Calculated properties

[DFT-HSE06] GeO2 (P4_2/mnm), Ta_i migration, rutile, q = +3: migration barrier (along [0 0 1]) = 2.96 eV
[DFT-HSE06] BN (P6_3/mmc), Mn_i migration, hexagonal, q = 0, unpaired electrons: 3: migration barrier (within the (0 0 1) plane) = 0.61 eV
[CCSD(T) embedded in RPA+] AlN, Mg_i migration, wurtzite, q = +2 (remark: this method missed its lab check): migration barrier (within the (0 0 1) plane) = 1.95 eV